Computed values

monoclinic Y3LuGa2B2 (space group #8) was studied in MACE-MPA-0 (machine-learned potential) (remark: doubtful: the cell and its end members may not have kept one structure), where its energy of mixing from Y3LuB4 and Y3LuGa4 in the Cm structure equals 209.3 meV/atom.